First-principles data

Within PBE+D3(BJ), WSeTe [No. 160] is found to have a unit cell volume (hexagonal axes, Z = 3) of 198.6 Å³.
Within HSE06 hybrid DFT, Ca₂GeSiN₄ [No. 82] is found to have a conventional cell volume of 200.5 Å³ and a number of formula units Z of 2.
Within r2SCAN meta-GGA, Li₆RuH₈ [No. 225] is found to have a unit cell volume (60 atoms) of 502.8 Å³.
Within DFT-LDA, AgInPBr [No. 24] is found to have a volume of the unit cell (Z = 4) of 427.4 Å³ and a volume per atom of 26.71 Å³.
Within r2SCAN+D3(BJ)-ATM, Fr₂NbSeBr₅ [No. 107] is found to have a conventional cell volume of 642.1 Å³ and a number of formula units Z of 2.
BiTaTe₄ [No. 187] was studied in rev-vdW-DF2, where its conventional cell volume (Z = 1) equals 188.4 Å³.
MnCoB2 [Pmn21] was studied in r2SCAN meta-GGA, where its unit-cell volume equals 64.08 Å³ and its number of formula units Z equals 2.
Within optB88-vdW, W3TaSe6Te2 [P-6m2] is found to have a unit cell volume (12 atoms) of 277.2 Å³ and a volume per atom of 23.10 Å³.
Within HSE06 hybrid DFT, FePtPdNi₅ [No. 123] is found to have a unit cell volume (Z = 1) of 98.44 Å³.
BaZrPI [No. 160] was studied in PET-OMAD-S (machine-learned potential), where its unit cell volume (hexagonal axes, 12 atoms) equals 332.5 Å³ and its volume per atom equals 27.71 Å³.
Within DFT (PBEsol), WReO₆ [No. 123] is found to have a volume of the conventional unit cell of 108.6 Å³ and a number of atoms in the cell of 8.
Within SCAN, SrYPb₆ [No. 225] is found to have a unit cell volume (32 atoms) of 943.5 Å³.
Al₄Ga₃B₃P₈As₂ [No. 8] was studied in MACE-MPA-0 (machine-learned potential), where its conventional cell volume (Z = 2) equals 735.2 Å³.
Within DFT (PBEsol), CoNiZrSi₂ [No. 22] is found to have a volume of the unit cell (Z = 12) of 795.7 Å³ and a volume per atom of 13.26 Å³.
Within DFT-LDA, Ge₂Sc₂Se₅ [No. 164] is found to have a conventional cell volume of 199.5 Å³, a number of atoms in the cell of 9 and a volume per atom of 22.17 Å³.
PdSn2 [I41/acd] was studied in AM05, where its unit-cell volume (Z = 16) equals 1025 Å³.
Within DFT (PBEsol), Li₆Sr₂PbO₆ [No. 148] is found to have a volume of the conventional unit cell (hexagonal axes) of 535.1 Å³ and a number of formula units Z of 3.
La₂Co₂I [No. 187] was studied in DFT (PBEsol), where its unit cell volume equals 120.8 Å³ and its number of atoms in the cell equals 5.
HfNiRh₆ [No. 123] was studied in r2SCAN meta-GGA, where its volume of the unit cell (8 atoms) equals 112.8 Å³.
Ra2Sr2Sb2O [I4/mmm] was studied in r2SCAN+rVV10, where its unit-cell volume equals 478.7 Å³ and its number of atoms in the cell equals 14.
Hf6MnAs2 [P-62m] was studied in DFT (PBEsol), where its unit cell volume equals 164.3 Å³ and its number of formula units Z equals 1.
SnGeO₂ [No. 36] was studied in optB88-vdW, where its unit cell volume equals 271.9 Å³ and its number of formula units Z equals 4.
PbGe₂O₆ [No. 162] was studied in r2SCAN meta-GGA, where its cell volume equals 97.11 Å³, its number of formula units Z equals 1 and its volume per atom equals 10.79 Å³.
Ge4STe3 [R-3m] was studied in PET-OMAD-S (machine-learned potential), where its volume of the conventional unit cell (hexagonal axes, 24 atoms) equals 573.9 Å³ and its volume per atom equals 23.91 Å³.